{"formula": "AgTi2", "sg": "#139", "xc": "vdW-DF-cx", "unit cell volume [Å³]": 100.1, "number of atoms in the cell": 6}
{"formula": "NaBiO2", "sg": "C2/c", "xc": "HSE06 hybrid DFT", "unit cell volume (Z = 4) [Å³]": 253.4}
{"formula": "C40H24S2", "sg": "#2", "xc": "rVV10", "unit cell volume (66 atoms) [Å³]": 666.4, "volume per atom [Å³]": 10.10}
{"formula": "Ag3SO4F", "sg": "#215", "xc": "HISS", "unit cell volume [Å³]": 126.7, "number of formula units Z": 1}